Calculated properties

[r²SCAN] Ir2PtGe4 in #12: imaginary part of the dielectric constant due to interband transitions at 3 eV = 14, imaginary part of the dielectric constant due to interband transitions at 5 eV = 11
[r²SCAN+rVV10] cubic Cu(111)/cubic BaF2(110) interface, lattice match 3: shortest distance across the interface = 2.32 Å, interface dipole potential step ΔV = 1.96 eV
[r²SCAN+rVV10] Ag3OsBr8 in #21: maximum local spin magnetic moment μ_spin within a sphere = 1.23 Bohr magnetons
[r²SCAN] Ti5Au4 in I4/mmm: B_0 = 144 GPa
[AM05] La2Pt2Zn in #12: near-Fermi-level density of states (DOS, window half-width ≈ 0.4 eV) = 0.684 states/eV per atom
[r²SCAN with spin–orbit coupling] La2AuP2O in C2/m, electrons (remark: The undoped crystal's own electrons and holes change the coefficient by 10 μV/K or more up to 10¹⁹ per cm³ at 300 K, up to 10²⁰ at 600 K and up to 10²⁰ at 900 K, and the second set's often at heavier doping and lower temperature too. Those values hang on the gap, and on giving electrons and holes the same relaxation time. r2SCAN usually makes a gap too narrow. HSE06 gives these bands a gap of 0.18 eV): peak relaxation-time-normalized power factor at room temperature = 13 ×10¹⁰ W/(m K² s), peak relaxation-time-normalized power factor at 600 K = 26 ×10¹⁰ W/(m K² s), peak relaxation-time-normalized power factor at 900 K = 31 ×10¹⁰ W/(m K² s)
[r²SCAN] Co3Te8 in #148, (02-21)-oriented surface: surface energy = 0.45 J/m2
[r²SCAN] TaCrRh6 in P4/mmm: maximum local spin magnetic moment μ_spin within a sphere = 2.75 Bohr magnetons
[r²SCAN] CsV2TeO8 in #147: color coordinate L* = 33, a* coordinate in CIELAB color space = 6, color parameter b* = -18, colour coordinate C* (CIELAB) = 19
[HSE] monoclinic Ga2O3, Al–Al defect pair (Al_Ga–Al_Ga): binding energy E_b for Fermi level at the host's own trapped hole's level (positive = bound) = 0.00 eV, binding energy E_b for E_F at midgap (positive = bound) = 0.00 eV, binding energy E_b for E_F at the CBM (positive = bound) = 0.00 eV, binding energy E_b for neutral pair from neutral constituents (positive = bound) = 0.00 eV
[r²SCAN and r²SCAN+rVV10] 2H-WSe2: static dielectric constant = 11.9 [observed: static permittivity 9 (along c)]
[r²SCAN+rVV10 with HSE06 band edges] trigonal SnS2(0001)/SiO2(101) [P4_12_12] heterojunction: VBO (SnS2 − SiO2) = 2.15 eV, CBO (SnS2 − SiO2) = -3.13 eV
[r²SCAN] Ca2Rh5SnSi2 in #127: DOS at the Fermi level (SOC included) = 0.22 per eV per atom
[r²SCAN] Zr2Ru3Sn in #164: V/N = 16.9 Å3/atom
[r²SCAN+rVV10] Hf3P2S3 in #12, no spin: volumetric mass density = 6.96 g/cm3, cohesive energy = 5.99 eV atom⁻¹, DOS at E_F = 0.282 per eV per atom
[r²SCAN+U] BeCr2O4 in #62, at 300 K: third- to second-order force ratio F_3/F_2 in percent at classical thermal displacements = 13, percentage contribution of four-phonon processes to the scattering of heat-carrying phonons = 2, tunnelling contribution as a percentage of thermal conductivity = 1
[r²SCAN+rVV10] KEuPS4 in #62: V_zz(K) = 1.72 ×10²¹ V/m², EFG asymmetry parameter η at the K site = 0.27, K NQCC (absolute value) = 2.50 MHz, max. NQR freq. (K) = 1.27 MHz, V_zz(Eu) = -8.49 ×10²¹ V/m², EFG asymmetry parameter η at the Eu site = 0.44
[HSE] ZnxCa1−xSe (x = 0.933) in #216, random solid solution: calculated electronic band gap = 2.45 eV
[r²SCAN] MnFePt3Ni3 in #115, Cr incorporated on the Mn sublattice (Cr_Mn), 1 in 4: near-Fermi-level density of states (DOS, window half-width ≈ 0.4 eV) = 0.516 states/eV per atom, spin polarization near the Fermi level = -21.46 %, total spin moment m_s of the cell = 41.33 Bohr magnetons, highest spin magnetic moment among all atomic sites = 4.005 Bohr magnetons
[r²SCAN+SOC] CdHgC4N4S4 in I-4: formation energy = 0.11 eV atom⁻¹
[r²SCAN] Nb4Zn2C in #227 (remark: metallic, and in good metals electrons carry most of the heat): bulk/shear modulus ratio = 2.20, speed of longitudinal sound waves = 6.24 km/s, transverse speed of sound = 3.32 km/s, Debye-averaged speed of sound = 3.71 km/s, T_D = 448 K, minimum lattice thermal conductivity = 1.2 W m⁻¹ K⁻¹
[MGGAC] Nb4V2Cu3Au in #38: near-Fermi-level density of states (DOS, window half-width ≈ 0.4 eV) = 0.650 states/eV per atom
[r²SCAN+rVV10] KLiNpCl6 in #163: local magnetic moment on Np = 2.86 Bohr magnetons
[r²SCAN+rVV10] Rb3SrCe2S6 in #12: V_zz(Sr) = 3.79 ×10²¹ V/m², EFG asymmetry parameter η at the Sr site = 0.08, Sr NQCC (absolute value) = 27.9 MHz, max. NQR freq. (Sr) = 4.65 MHz